Q: What does r²SCAN give for Li₃TcH₆ in Pnnm, #58?
A: The formation energy is -0.31 eV per atom.

Task: estimate the r2SCAN+rVV10 result for Tl₄HfTe₄ in R3̄, #148.
Answer: shear modulus 11.3 GPa, Young's modulus 29.8 GPa, Poisson ratio 0.32, density 8.53 g/cm³, hydrostatic bulk modulus 27.5 GPa and universal anisotropy index 1.0

Q: What does r²SCAN give for Ca₄AlSn₃ in Pmm2, #25?
A: The field gradient Vzz (Al) is 0.86 ×10²¹ V/m², the field gradient's asymmetry (Al) is 0.95, the quadrupole coupling size (Al) is 3.05 MHz and the highest NQR line (Al) is 0.812 MHz.

Q: What does r²SCAN give for Zr₂Pd₂Ga₃ in C2/m, #12?
A: The colour CIELAB (L*) is 77, the colour CIELAB (a*) is 1, the colour CIELAB (b*) is 5 and the colour CIELAB (C*) is 5.

Q: What does GGA-PBEsol give for the (10-10) surface of SnGe in P63mc (11.2 Å film, hydrogen-capped)?
A: The theoretical smallest direct gap is 0.331 eV.

Task: estimate the a dielectric-dependent hybrid + SOC result for the junction between LaAl₀.₂₅Sc₀.₇₅O₃ and KTaO₃, coherently strained to (001)-oriented SrTiO₃ (remark: this method failed a lab check: barrier for electrons).
Answer: electron barrier from the first layer into the second -2.719 eV

Q: What does r2SCAN+rVV10 give for RbKGa₂O₄ in Pbca, #61?
A: The density is 4.40 g/cm³, the energy above competing phases is 8 meV/atom and the cohesive energy is 4.44 eV/atom.

Q: What does r²SCAN give for Gd₃CdAlS₇ in P6₃, #173?
A: The rms displacement at 298 K (Gd, c) is 0.094 Å, the rms displacement at 298 K (Gd, perpendicular to c) is 0.096 Å, the rms displacement at 298 K (Cd, c) is 0.090 Å, the rms displacement at 298 K (Cd, perpendicular to c) is 0.103 Å, the rms displacement at 298 K (Al, c) is 0.078 Å and the rms displacement at 298 K (Al, perpendicular to c) is 0.095 Å.

Task: estimate the r²SCAN result for CaReO4 in Cmcm.
Answer: volume 13.0 Å³ per atom

Task: estimate the r²SCAN result for Sc₄SiTe₃(010) surface in P2/c, #13.
Answer: work function 3.49 eV

Task: estimate the DD-RSH-CAM result for interstitial Zr in Ba₂Zr₇O₁₆ in R3̄, #148 (remark: further charges may be stable).
Answer: transition level above valence band (+1/0) 5.51 eV and transition level below conduction band (+1/0) 0.98 eV

Task: estimate the HSE result for BaSiAs₂ in C2/c, #15.
Answer: theoretical least direct gap 1.26 eV and theoretical band gap with spin-orbit coupling 1.21 eV